First-principles data

Experimentally, unstrained ZrSiO4 (zircon, I41/amd) has an electronic permittivity of 3.84 (at optical frequencies, approximate) and a refractive index of 1.96 (at 589 nm, average over directions). DFT (r2SCAN) predicts that ZrSiO4 (space group I41/amd) (+4.5% biaxial strain in the (110) plane) has a softest optical mode frequency at q = 0 (negative if unstable) of 161.8 cm-1, an average high-frequency dielectric constant of 3.973 and an isotropically averaged refractive index n(λ → ∞) of 1.993.
DFT (LDA) predicts that AlAsGaP (space group #25) has a softest optical mode frequency at q = 0 (negative if unstable) of 94.70 cm-1, an average high-frequency dielectric constant of 10.35 and an isotropically averaged refractive index n(λ → ∞) of 3.217.
DFT (r2SCAN) predicts that As3Ga3In2Sb2 (space group #160) (fixed In2Ga3P3Sb2 cell) has a softest optical mode frequency at q = 0 (negative if unstable) of 26.38 cm-1.
DFT (r2SCAN) predicts that AlGaN2 (space group #123) (-3% axial strain in the [100] direction) (remark: doubtful: the differences between the cells may be largely numerical noise or rounding) has a softest optical mode frequency at q = 0 (negative if unstable) of 234.6 cm-1.
hybrid DFT (HSE06) gives GePdTi (space group #189) (+3.6% (0001) biaxial strain) a softest optical mode frequency at q = 0 (negative if unstable) of 65.95 cm-1.
PET-OMAD-S (machine-learned potential) gives Al3InN6Sc2 (space group #164) a softest optical mode frequency at q = 0 (negative if unstable) of 91.77 cm-1, an average lattice thermal conductivity at 300 K of 12.06 W m-1 K-1, a basal-plane (⊥ c) lattice thermal conductivity at T = 300 K of 12.93 W m-1 K-1, a κ_L along the c axis at 300 K of 10.33 W m-1 K-1 and a directionally averaged lattice thermal conductivity at 300 K without isotope scattering of 12.07 W m-1 K-1.
DFT-PBEsol predicts that CSiSn (space group #44) has a softest optical mode frequency at q = 0 (negative if unstable) of 85.10 cm-1.
DFT-PBEsol predicts that LuMg2O6Sb (space group #146) has a softest optical mode frequency at q = 0 (negative if unstable) of 150.5 cm-1, an average high-frequency dielectric constant of 3.861, an isotropically averaged refractive index n(λ → ∞) of 1.965 and a birefringence Δn (n_e − n_o) of -0.022.
BEEF-vdW gives GeSi (space group #69) (under 1 GPa pressure) a softest optical mode frequency at q = 0 (negative if unstable) of 113.5 cm-1.
In experiments on unstrained BeO (alpha, P63mc), the electronic permittivity is 3 (300 K, approximate). In experiments on unstrained BeO (hexagonal, P63mc), the refractive index is 1.719 (293 K). DFT-PBEsol gives wurtzite BeO (space group P63mc) (+1% uniaxial strain along [1-100]) a softest optical mode frequency at q = 0 (negative if unstable) of 323.3 cm-1, an average high-frequency dielectric constant of 3.131 and an isotropically averaged refractive index n(λ → ∞) of 1.769.
PET-OMat-S (machine-learned potential) gives NbPd2 (space group #71) (-2% (100) biaxial strain) a softest optical mode frequency at q = 0 (negative if unstable) of 136.0 cm-1.
DFT-PBEsol predicts that Hg2SeTe (space group P3m1) has a softest optical mode frequency at q = 0 (negative if unstable) of 15.27 cm-1, an average lattice thermal conductivity at 300 K of 0.638 W m-1 K-1, a basal-plane (⊥ c) lattice thermal conductivity at T = 300 K of 0.614 W m-1 K-1 and a directionally averaged lattice thermal conductivity at 300 K without isotope scattering of 0.639 W m-1 K-1.